{"formula": "FeNiAl2", "sg": "P4/mmm", "xc": "r2SCAN meta-GGA", "Néel temperature T_N [K]": 895, "molecular-field ordering temperature [K]": 1130, "paramagnetic Curie–Weiss temperature [K]": -592, "bandwidth of the spin-wave dispersion [meV]": 484, "maximum magnon velocity [km s⁻¹]": 160, "lowest magnon velocity [km s⁻¹]": 130}
{"formula": "Cs₂TiSeS₂", "sg": "Cmcm, #63", "xc": "r2SCAN+rVV10", "formation energy [eV per atom]": -1.63}
{"formula": "calcium pyroantimonate", "sg": "Imma, #74", "xc": "r2SCAN meta-GGA", "Froehlich coupling parameter of the electron polaron": 2.00, "e⁻ polaron binding energy [meV]": 119, "effective mass of the electron polaron [m_0]": 0.51, "hole–LO-phonon Fröhlich coupling α_h": 4.97, "polaron binding energy E_p (holes) [meV]": 315, "mean polar LO phonon energy [meV]": 58}
{"formula": "Na₃MgHP₂O₈", "sg": "P-1, #2", "xc": "r2SCAN+rVV10", "formation energy [eV per atom]": -2.47}
{"formula": "CaGd₄O₇", "sg": "C2/m, #12", "xc": "r2SCAN meta-GGA", "formation energy [eV per atom]": -3.54}
{"formula": "TlPaCl₆", "sg": "R-3, #148", "xc": "r2SCAN+rVV10 shifted to the HSE06 gap", "energy at which direct absorption first reaches 1 per micrometre [eV]": 3.87, "computed absorption edge offset above E_g [eV]": 0.22, "energy at which direct absorption first reaches 10 per micrometre [eV]": 4.02, "direct absorption coefficient at 589 nm [per μm]": 0.00, "maximum theoretical PV efficiency for a 0.5-micrometer-thick absorber (direct absorption only) [%]": 0.2}
{"formula": "amorphous Si4O5N2", "case": "F on N's site, mean over sites, Fermi level at the valence band's top, against F2 molecules and N2 molecules", "xc": "r2SCAN meta-GGA", "remark": "the same calculation in HSE06 failed its lab check in oxides; a learned potential made the glass; a lower structure may be missing", "formation energy of the defect with charge +2 [eV]": -2.14, "formation energy of the defect with charge +1 [eV]": -0.78, "formation energy of the defect with charge 0 [eV]": -0.41, "formation energy of the defect with charge -1 [eV]": 3.38}
{"formula": "In₄SnS₄", "sg": "Pa-3, #205", "xc": "DFT-LDA", "volume [Å3/atom]": 25.4}
{"formula": "Pt₂RhTe₆", "sg": "C2/m, #12", "xc": "r2SCAN+rVV10", "volume [Å3/atom]": 26.8}
{"formula": "Ca₆Mg₂O", "sg": "Fm-3m, #225", "xc": "r2SCAN meta-GGA", "formation energy [eV per atom]": -0.69}
{"formula": "Mg₃Sb₂As₄", "sg": "P-3m1, #164", "xc": "r2SCAN+rVV10", "volume [Å3/atom]": 23.4}
{"formula": "Tl₂Cd₃PuF₁₂", "sg": "R-3m, #166", "xc": "r2SCAN+U", "Pu 6d PDOS per atom integrated over occupied states": 1.1, "centre of gravity of the occupied Pu 6d states with respect to the top of the valence band [eV]": -3.73, "Pu 5f PDOS per atom integrated over occupied states": 4.6, "centre of gravity of the occupied Pu 5f states with respect to the top of the valence band [eV]": -1.16, "F 2p PDOS per atom integrated over occupied states": 5.6, "centre of gravity of the occupied F 2p states with respect to the top of the valence band [eV]": -2.64}
{"formula": "MgV₄O₈", "sg": "Pm, #6", "xc": "r2SCAN+U shifted to the HSE06 gap", "index of refraction at 18° to the a-axis for a wavelength of 589 nm": 2.54, "b-axis refractive index at 589 nm": 2.71, "n (λ = 589 nm, E at 17° to c)": 3.65}
{"formula": "Ti₄WCo₃", "sg": "P4/mmm, #123", "xc": "r2SCAN + SOC", "spin magnetization [T]": 0.22}
{"formula": "HfTiSiGe", "sg": "P21/m", "case": "+2.4% biaxial strain in the (001) plane", "xc": "DFT-LDA", "near-Fermi-level density of states (DOS, window half-width ≈ 0.2 eV) [states/eV per atom]": 0.396}
{"formula": "CuP2", "sg": "Pna21", "xc": "r2SCAN meta-GGA", "electric field gradient V_zz at Cu [×10²¹ V/m²]": -2.57, "(V_xx − V_yy)/V_zz at the Cu site": 0.89, "Cu quadrupolar coupling constant C_Q (absolute value) [MHz]": 13.7, "Cu NQR frequency ν_NQR (highest line) [MHz]": 7.69}
{"formula": "MgZr₆N(010) surface", "sg": "P-1, #2", "xc": "r2SCAN meta-GGA", "surface energy γ [J/m²]": 1.39}
{"formula": "Li7TaO6", "sg": "R3", "case": "interstitial Li, in the growth that favours it most", "xc": "r2SCAN with HSE06 band edges", "remark": "further charges may be stable", "defect formation energy with E_F halfway between the VBM and CBM [eV]": -1.24}
{"formula": "V₅NiSi₂", "sg": "P-4m2, #115", "xc": "PET-OMat-S (machine-learned potential)", "volume [Å3/atom]": 12.7}
{"formula": "D019 ZrNi₃", "sg": "P6₃/mmc, #194", "xc": "r2SCAN meta-GGA", "shear modulus μ [GPa]": 77.8, "Young's modulus [GPa]": 205, "Poisson's ratio (μ)": 0.32, "ρ [g/cc]": 8.65, "bulk modulus under hydrostatic loading [GPa]": 188, "universal anisotropy": 0.16, "experimental value": "density 8.3 g/cm³"}
{"formula": "BiSbAlS₄Cl", "sg": "Cm, #8", "case": "keeping the BiSbAlS₄Br lattice", "xc": "SevenNet-l3i5+D3(BJ) (machine-learned potential)", "minimum optical phonon frequency ω_min at the Γ point (imaginary modes negative) [cm-1]": 34.72}
{"formula": "C13H12O3", "sg": "P21", "xc": "r2SCAN+rVV10", "elastic stiffness C46 [GPa]": -1.5}
{"formula": "NaBaFe₂F₉", "sg": "P2₁/c, #14", "xc": "r2SCAN+U", "band gap pressure coefficient [meV/GPa]": -20.1, "computed dE_g/d ln V [eV]": 1.06, "computed hydrostatic deformation potential of the lowest direct gap (dE/d ln V) [eV]": 1.07, "fractional change in magnetic moment per fractional change in volume": 0.02, "bulk modulus under hydrostatic loading [GPa]": 52.6}
{"formula": "La₂Rh₃Ir₂B₄", "sg": "Fmmm, #69", "xc": "r2SCAN meta-GGA", "elastic stiffness C11 [GPa]": 410, "elastic stiffness C12 [GPa]": 113, "elastic stiffness C13 [GPa]": 110, "elastic stiffness C22 [GPa]": 281, "elastic stiffness C23 [GPa]": 134, "elastic stiffness C33 [GPa]": 378}